Task: estimate the DFT-PBEsol result for YZr2Al (P4/mmm).
Answer: unit cell volume 87.28 Å³ and number of atoms in the cell 4

Q: What does DFT-PBEsol give for Al<sub>7</sub>P<sub>4</sub>As<sub>2</sub>Sb (No. 8)?
A: The unit cell volume is 622.8 Å³ and the number of formula units Z is 2.

Task: estimate the DFT-r2SCAN result for WV<sub>6</sub>N<sub>7</sub> (No. 148).
Answer: unit cell volume (hexagonal axes, 42 atoms) 372.4 Å³ and volume per atom 8.868 Å³

Q: What does DFT-r2SCAN give for Heusler Rh<sub>2</sub>MnPb?
A: The unit cell volume is 257.0 Å³ and the number of atoms in the cell is 16.

Q: What does DFT-PBEsol give for Sc4CSe3 (Cmmm)?
A: The unit cell volume is 285.4 Å³, the number of formula units Z is 2 and the volume per atom is 17.84 Å³.

Task: estimate the SevenNet-0 (machine-learned potential) result for Co2RuNiCu3 (Amm2).
Answer: unit cell volume 330.2 Å³ and number of atoms in the cell 28

Task: estimate the DFT-r2SCAN result for intermetallic CaVRu₂ (P4/mmm).
Answer: unit cell volume (4 atoms) 64.88 Å³ and volume per atom 16.22 Å³

Q: What does DFT-PBE give for Li<sub>2</sub>Ga<sub>2</sub>SiGe<sub>3</sub>O<sub>12</sub> (No. 1)?
A: The unit cell volume is 226.2 Å³, the number of atoms in the cell is 20 and the volume per atom is 11.31 Å³.

Task: estimate the DFT (LDA) result for PbGe<sub>7</sub> (No. 25).
Answer: unit cell volume (8 atoms) 188.5 Å³

Task: estimate the revPBE+D3 result for Rb<sub>5</sub>Li<sub>6</sub>B<sub>11</sub>O<sub>22</sub> (No. 5).
Answer: unit cell volume (Z = 2) 1106 Å³ and volume per atom 12.57 Å³

Q: What does DFT-PBE give for FeCo<sub>2</sub>Pd (No. 99)?
A: The unit cell volume (4 atoms) is 49.57 Å³.

Task: estimate the DFT-PBEsol result for CaTi2Ga4 (I4/mmm).
Answer: unit cell volume (Z = 2) 241.7 Å³ and volume per atom 17.27 Å³